First-principles data

r2SCAN meta-GGA predicts that orthorhombic Sc3GeS2 in #71 has a temperature coefficient of resistivity at 300 K of 0.39 % per K, a 77 K resistivity of 1.8 μΩ·cm, a ρ_wire (8 nm, 300 K, best of three axes) of 30 μΩ·cm, a current-weighted electron mean free path at 300 K of 10 nm, a Drude relaxation time at 300 K of 15 fs and an electronic thermal conductivity from the Wiedemann–Franz law at 300 K of 39 W m⁻¹ K⁻¹.
r2SCAN meta-GGA predicts that orthorhombic La4AuGaO in #63 has a wavelength of the reflectance dip of 540 nm and a minimum reflectance of the dip of 50 %.
r²SCAN+rVV10 gives rhombohedral Cs4Rb3NaBr8 in #166 a magnitude of the Na quadrupole coupling constant of 0.214 MHz and a highest pure quadrupole resonance frequency of sodium of 0.107 MHz.
r2SCAN meta-GGA predicts that RbGdW2O8 in C2/c has a cv at 298 K of 0.307 kJ/(kg K).